Simulation summary

compound	symmetry	functional	result
Hf2Rh5As	Pbam	DFT (r2SCAN)	σ_abs/V for a small spherical nanoparticle in water at λ = 400–700 nm 9.2 μm²/μm³; σ_abs/V for a small spherical nanoparticle in water at λ = 700–1350 nm 3.1 μm²/μm³
olivine FePO4	#62	r²SCAN+U	phonon free energy Fph(50 K) 92 meV per atom; phonon free energy Fph(100 K) 91 meV per atom; phonon free energy Fph(200 K) 84 meV per atom; phonon free energy Fph(298 K) 72 meV per atom; phonon free energy Fph(600 K) 2 meV per atom; phonon free energy Fph(1000 K) -141 meV per atom